Calculated properties

- CdI2-type SiS2: r²SCAN+D3(BJ) relative total energy (I-42d phase taken as zero) 95.56 meV per atom